Simulation summary

## Sr3O(CO4) (I4/mcm, no. 140), Li_Sr, site 8h at 0.18 0.68 0, in the growth that favours it most
r²SCAN with HSE06 band edges results
formation energy (charge +1, Fermi level at VBM): 0.33 eV
formation energy (charge -1, Fermi level at VBM): 2.58 eV

## vanadium(IV) oxide (Pnma, no. 62)
r²SCAN+U results
energy above the convex hull: 29 meV atom⁻¹
ρ: 3.02 g/cm3
measured: VO2 (P21/c): density = 4.65 g/cm³ (specific gravity)

## GaMoO4F (P4/nmm, no. 129), holes in the valence band
r²SCAN with spin–orbit coupling results
absolute Seebeck coefficient S(T = 300 K) at doping level N = 1e+18 cm⁻³: 606 μV/K
absolute Seebeck coefficient S(T = 300 K) at doping level N = 1e+19 cm⁻³: 408 μV/K
absolute Seebeck coefficient S(T = 300 K) at doping level N = 1e+20 cm⁻³: 218 μV/K
absolute Seebeck coefficient S(T = 300 K) at doping level N = 1e+21 cm⁻³: 86 μV/K

## defect chalcopyrite CdIn2Se4 (I-4)
a fit to the RPA's screening (on r²SCAN's bands) results
inverse screening radius: 1.18 Å⁻¹

## CaLaAuTe3 (P2_1/m, no. 11)
r²SCAN+rVV10 results
size of the La NMR quadrupolar coupling CQ: 6.33 MHz
La NQR frequency ν_NQR (highest line): 1.26 MHz

## (100)-oriented titanium orthosilicate surface (F-43m, no. 216), terminated by a half layer of O, with Ti beneath, from the bulk band edges
HSE06 results
surface ionisation energy: 8.53 eV

## ordered Cd0.25Zn0.75S0.5Se0.5 (Pm, no. 6)
PET-MAD-S 1.6 (machine-learned potential) results
min. optical phonon freq. at Γ (imag. as negative): 50.08 1/cm

## Mg5RhPd4 (P4/mmm, no. 123)
r²SCAN results
ρλ along the worst axis: 20.6 ×10⁻¹⁶ Ω m²

## Y3ONS2 (C2/m, no. 12), V_Y, site 4i at 0.2 0 0.67
r²SCAN with HSE06 band edges results
E(+2/+3) - E_VBM: 0.48 eV
E_CBM - E(+2/+3): 2.75 eV
E(+1/+2) - E_VBM: 0.76 eV
E_CBM - E(+1/+2): 2.48 eV
E(0/+1) - E_VBM: 1.37 eV
donor ionization energy (0/+1): 1.87 eV

## Ba4Ru3O10 (Cmce)
r²SCAN results
energy above the convex hull: 0.0 meV atom⁻¹
atomisation energy per atom: 5.43 eV per atom
ρ: 6.69 g/cm3

## spinel CuAl5S8, at 300 K
r²SCAN results
median free path ℓ of the phonons that carry heat: 93 nm
median group velocity of heat-carrying phonons: 3.9 km/s
κ-weighted median phonon relaxation time: 22 ps

## Cu2Zn3Ga (C2/m)
r²SCAN results
reflectance at a wavelength of 450 nm: 65 %
reflectance at a wavelength of 550 nm: 65 %
reflectance at a wavelength of 633 nm: 63 %
reflectance at a wavelength of 650 nm: 62 %

## ordered Mg0.25Cd0.75Ag (Im-3m, no. 229), start: r²SCAN
G0W0 from r²SCAN results
excited-electron lifetime at 2 eV from one-shot GW: 19.7 fs
electron inelastic mean free path λ at 2 eV in the G0W0 approximation: 18.2 nm
hot-hole lifetime at 2 eV (G0W0): 10.8 fs
inelastic mean free path (IMFP) of 2 eV holes from G₀W₀: 12.5 nm
electron inelastic mean free path λ at 5 eV in the G0W0 approximation: 4.8 nm

## Pd2NbIn (P4/mmm, no. 123)
r²SCAN results
EFG asymmetry parameter η at the In site: 0.00
size of the In NMR quadrupolar coupling CQ: 53.3 MHz
In NQR frequency ν_NQR (highest line): 8.88 MHz

## Zr5TaGe4 (P4/m, no. 83)
r²SCAN results
4d-projected electron count per Zr site in the occupied bands: 3.1
occupied Zr 4d band center relative to the Fermi level: -1.86 eV
5d-projected electron count per Ta site in the occupied bands: 4.0
occupied Ta 5d band center relative to the Fermi level: -1.59 eV
4s-projected electron count per Ge site in the occupied bands: 1.3
occupied Ge 4s band center relative to the Fermi level: -9.14 eV

## V10Ge7 (P-31m, no. 162)
r²SCAN results
net magnetic moment μ: 0.10 Bohr magnetons per atom